Simulation summary

Calculations on rhombohedral RbNdS2 (#166) with HSE06 yield a high-frequency dielectric constant ε_∞ of 4.38, a refractive index n of 2.09, a birefringence Δn of 0.222, a sub-bandgap reflectance of 0.125 and an electronic polarisability of 14.7 Å³ per formula unit. With r²SCAN, we obtain for orthorhombic LaMgPtAl (#36) a real part of the dielectric function at 633 nm of 0.88 and an imaginary permittivity ε″ at 633 nm of 22. Calculations on I-42d AgAlTe2(110) on P63/mmc Al5C3N(0001) with r²SCAN+rVV10 yield a work of separation W_sep of 0.37 J m-2, a shortest distance across the interface of 2.06 Å and an interface dipole potential step ΔV of 1.33 eV. With r²SCAN+rVV10, we obtain for monoclinic Ba2Ga3Bi2 (#12) a distance between nearest gallium atoms of 2.55 Å, a first-neighbor distance r(Ga–Bi) of 2.85 Å and a first-neighbor distance r(Ba–Ga) of 3.49 Å. Calculations on monoclinic CaMg3Si4O12 (#5) with r²SCAN yield an upper bound on the polarization switching barrier of 276 meV per atom, a potential-well depth of the polar phase (upper limit) of 276 meV per atom, an upper limit of the intrinsic coercive field of 185 MV/cm and an energy of the nonpolar reference structure relative to the polar phase of 276 meV per atom. Calculations on orthorhombic CoNiZn2 (#65) with r²SCAN yield a J_s of 0.30 T and an electron spin polarisation at ε_F of -8 %. With r²SCAN, we obtain for K2Au3 (Immm) (remark: metallic, and in good metals electrons carry most of the heat) an electron thermal conductivity k_e at room temperature (WF law) of 45 W/mK, a K/G of 2.43, a v_l of 2.75 km s⁻¹, a v_t of 1.42 km s⁻¹, an average sound speed v_avg of 1.58 km s⁻¹, a Θ_D of 157 K and an amorphous limit of the lattice thermal conductivity of 0.34 W/mK. With r²SCAN, we obtain for monoclinic NbPd2Pt4 (#12) an atomic volume of 15 A^3/atom. Calculations on La3ZnAlS7 (P63) (at 300 K) with r²SCAN yield a frequency at 50% cumulative lattice thermal conductivity for 100 nm grains of 45 cm^-1 and a frequency at 90% cumulative lattice thermal conductivity for 100 nm grains of 118 cm^-1. With mBEEF, we obtain for tetragonal HfFe2B2 (#139) a total magnetic moment per atom of 0.0 Bohr magnetons per atom. With r²SCAN, we obtain for hexagonal Cd5Ag (#187) a theoretical density of 9.076 g/cm^3, an average distance from each atom to its closest neighbor of 2.981 Å, a lattice parameter a of 3.133 Å and an average Cd-site bond length (12 nearest neighbors) of 3.082 Å. Calculations on monoclinic BeSiAsP (#9) with r²SCAN+rVV10 yield a total magnetic moment per atom of 0.0 Bohr magnetons per atom. Calculations on V4Co2N (Fd-3m) with r²SCAN yield a J_s of 0.50 T and an electron spin polarisation at ε_F of -48 %. Calculations on monoclinic LaNb(PO4)2(SO4) (#9) with r²SCAN yield a G of 25.5 GPa, a Young's modulus E of 67.2 GPa, a lateral contraction ratio ν of 0.32, a theoretical density of 3.19 g/cm^3, a hydrostatic bulk modulus of 61.9 GPa and an A^U of 3.8. With DD-RSH-CAM, we obtain for F replacing S (F_S) in rhombohedral BS a charge-state transition level (+1/0) referenced to the VBM of 1.34 eV, a charge-state transition level (+1/0) under the CBM of 1.99 eV, a charge-state transition level (0/-1) referenced to the VBM of 2.30 eV and a charge-state transition level (0/-1) under the CBM of 1.03 eV. Calculations on tetragonal RhCuAl2 (#123) with LDA yield a density of states N(E) averaged over approximately E_F ± 0.2 eV of 0.283 states/eV per atom and an average v_F of 7.468 10⁵ m/s.